First-principles data

When C₁₀H₁₄N₃NaO₅S (P1̄) is calculated with r²SCAN+rVV10, the unit cell volume is 629.7 Å³ and the number of formula units Z is 2.